[r²SCAN+U, at the ground state's structure] B-type gadolinium pyrosilicate: estimated depth of Ce³⁺'s 5d level below the conduction band = 0.49 eV
[PBEsol, at the ground state's structure] CaLa5Si12ON21 (space group P1), site: La1: estimated depth of Ce³⁺'s 5d level below the conduction band = 0.85 eV